Calculations on orthorhombic Ca2Ge with revTPSS yield a unit cell volume (12 atoms) of 331.6 Å³ and a volume per atom of 27.63 Å³. Calculations on La2AgAl3 (Fmmm, no. 69) with r2SCAN meta-GGA yield a unit cell volume (Z = 8) of 1206 Å³ and a volume per atom of 25.13 Å³. With DFT (PBE), we obtain for Li5NbO5 (C2/m, no. 12) a unit cell volume (22 atoms) of 217.6 Å³ and a volume per atom of 9.889 Å³. Calculations on HfSi2C3 (Imm2, no. 44) with HSE06 hybrid DFT yield a unit cell volume of 143.2 Å³, a number of atoms in the cell of 12 and a volume per atom of 11.93 Å³. With DFT (PBE), we obtain for Na2LiScCl6 (Fm-3m) a unit cell volume (Z = 4) of 991.3 Å³. With vdW-DF2, we obtain for C (C2/m, no. 12) a unit cell volume of 78.63 Å³ and a number of atoms in the cell of 12. Calculations on Cd2SO (P4/mmm, no. 123) with RPBE yield a unit cell volume of 72.25 Å³, a number of formula units Z of 1 and a volume per atom of 18.06 Å³. With vdW-DF-C09, we obtain for VInO2 (R-3m) a unit cell volume (hexagonal axes, 12 atoms) of 157.3 Å³ and a volume per atom of 13.11 Å³. With DFT (PBE), we obtain for Ta5RuB4 (Pmm2, no. 25) a unit cell volume (10 atoms) of 123.2 Å³. With GFN1-xTB (tight binding), we obtain for Co4NiSi10 (Immm, no. 71) a unit cell volume of 415.2 Å³ and a number of atoms in the cell of 30. Calculations on La6AgIn3 (P21/m, no. 11) with r2SCAN meta-GGA yield a unit cell volume (20 atoms) of 624.2 Å³. Calculations on Te2Se (P63mc, no. 186) with BEEF-vdW yield a unit cell volume of 194.8 Å³ and a number of atoms in the cell of 6. Calculations on MgZr16CdC8Te6 (P-6) with r2SCAN meta-GGA yield a unit cell volume of 1757 Å³ and a number of formula units Z of 3. Calculations on Ga2AsBi (I-42d, no. 122) with SOGGA11-X (remark: doubtful: the cell isn't fully relaxed) yield a unit cell volume of 430.8 Å³ and a number of atoms in the cell of 16. With MACE-MPA-0 (a learned potential that was trained on PBE), at its own relaxed structure and not DFT's, we obtain for LaCu2 (P6/mmm) a unit cell volume of 63.30 Å³ and a number of atoms in the cell of 3. With DFT (PBEsol), we obtain for Pb4Mg2Se4TeS (Amm2, no. 38) a unit cell volume of 640.8 Å³, a number of atoms in the cell of 24 and a volume per atom of 26.70 Å³. Calculations on VSn (I4/mmm, no. 139) with r2SCAN meta-GGA yield a unit cell volume (8 atoms) of 152.4 Å³. With r2SCAN meta-GGA, we obtain for Hg3ZnTe4 (I-42m, no. 121) a unit cell volume of 537.4 Å³ and a number of atoms in the cell of 16. Calculations on C8H8BrNO4S (P-1) with r2SCAN+rVV10 yield a unit cell volume (Z = 2) of 478.9 Å³ and a volume per atom of 10.41 Å³. With DFT (PBE), we obtain for Ti2Nb (P-3m1) a unit cell volume (6 atoms) of 106.5 Å³. With HSE06 hybrid DFT, we obtain for defect chalcopyrite CdAl2Se4 a unit cell volume (14 atoms) of 366.9 Å³. With r2SCAN+D4, we obtain for LiOH (P4/nmm, no. 129) a unit cell volume (6 atoms) of 51.54 Å³. With MACE-MPA-0 (machine-learned potential), we obtain for FeRuB2 (Imm2, no. 44) a unit cell volume of 76.95 Å³ and a number of formula units Z of 2. With HSE06+D3, we obtain for LiGaS2 (Pna21) a unit cell volume (Z = 4) of 306.4 Å³.